Calculated properties

Within DFT-r2SCAN, monoclinic Pt2RuLa5 [C2/m] is found to have a formation energy relative to the convex hull of 56 meV/atom, a cohesive energy (E_coh) of 5.40 eV atom⁻¹, a density of states at the Fermi level of 0.73 per eV per atom, an unrenormalized Sommerfeld coefficient γ0 of 13.76 mJ/(mol K²), a volumetric mass density of 7.58 g/cm^3 and a SOC-corrected formation energy of -0.709 eV atom⁻¹. CaLa2Au8 [C2/m] was studied in DFT-r2SCAN, where its formation energy relative to the convex hull equals 33 meV/atom, its cohesive energy (E_coh) equals 4.13 eV atom⁻¹, its density of states at the Fermi level equals 0.27 per eV per atom, its unrenormalized Sommerfeld coefficient γ0 equals 6.8 mJ/(mol K²), its volumetric mass density equals 12.62 g/cm^3 and its SOC-corrected formation energy equals -0.735 eV atom⁻¹. Y3MgAgAu2Cd2 [Amm2] was studied in DFT-r2SCAN, where its formation energy relative to the convex hull equals 0.0 meV/atom, its cohesive energy (E_coh) equals 3.51 eV atom⁻¹, its density of states at the Fermi level equals 0.72 per eV per atom, its unrenormalized Sommerfeld coefficient γ0 equals 15.21 mJ/(mol K²), its volumetric mass density equals 8.29 g/cm^3 and its SOC-corrected formation energy equals -0.653 eV atom⁻¹. Within DFT-r2SCAN, orthorhombic Al2Au3Cu2 [Immm] is found to have a formation energy relative to the convex hull of 91 meV/atom, a cohesive energy (E_coh) of 3.80 eV atom⁻¹, a density of states at the Fermi level of 0.19 per eV per atom, an unrenormalized Sommerfeld coefficient γ0 of 3.22 mJ/(mol K²), a volumetric mass density of 12.24 g/cm^3 and a SOC-corrected formation energy of -0.206 eV atom⁻¹.